Computed values

compound; space group; functional; remark; result
Mg2H3(BH4); C2; HSE; -; total spin moment 0.00 μB/formula unit
CrCsTe2; R-3m; r²SCAN; -; total magnetic moment 0.00 μB per formula unit
NiAs-type ScTe; -; GGA-PBE; -; total spin moment 0.00 μB per formula unit
C2Mn3Nb6Ni3; Imm2; GGA-PBE; -; magnetic moment per formula unit 0.45 μB
AsH3O3; R-3; r²SCAN; -; total magnetic moment 0.00 μB/formula unit
Ba3O32P8PdV4; P1; HSE; the magnetic order is undecided; net moment 4.00 μB/formula unit
F5LaOPu; P-6m2; r²SCAN; the magnetic order is undecided; magnetic moment 4.0 μB per formula unit
rhombohedral F3Ga; -; HSE06+D3; -; net magnetic moment per formula unit 0.00 μB
L12 Co3Cr; -; r²SCAN; doubtful: the cells may be in different spin or electronic states, so their differences needn't come from the stated change; net magnetic moment 5.55 μB/formula unit
Fe5GdP3; Pnma; r²SCAN; -; net moment 0.00 μB/formula unit
CoTa; Pm-3m; GGA-PBEsol; not the ground state; total magnetic moment 1.66 μB/formula unit
CoCuNi; P4/nmm; HSE; -; total spin moment 2.52 μB per formula unit
Co5Mn; P4/mmm; r²SCAN; doubtful; magnetic moment per formula unit 11.99 μB
ClCsI2Tl2; I4/mmm; r2SCAN+rVV10; -; total magnetic moment 0.00 μB/formula unit
CrNi5; P4/mmm; r²SCAN; "doubtful; another spin order may be lower"; total magnetic moment 3.66 μB/formula unit
SnV; P-1; r²SCAN; -; net magnetic moment 0.00 μB per formula unit